crystal & space group & functional & result \\
\hline
Mo(PO4)2 & P-3m1 & r2SCAN+rVV10 & energy above hull 85 meV/atom; cohesive energy 5.39 eV/atom; density 3.68 g/cm³ \\
FeGa2S4 & P-3m1 & r2SCAN+rVV10 & energy above hull 27 meV/atom; density 3.85 g/cm³ \\
cubic BaZn3Sn4O12 & Im-3 & DFT-r2SCAN & energy above hull 79 meV/atom; cohesive energy 4.55 eV/atom; density 7.02 g/cm³; formation energy with spin-orbit coupling -1.864 eV/atom \\
monoclinic CsAg2BrCl2 & P21/m & r2SCAN+rVV10 & energy above hull 27 meV/atom; cohesive energy 3.00 eV/atom; density 4.80 g/cm³ \\